AsGaS4 (I-4, #82) was studied in DFT-LDA (remark: doubtful: it includes the strain energy of another functional's geometry), where its E_f equals -0.31 eV per atom.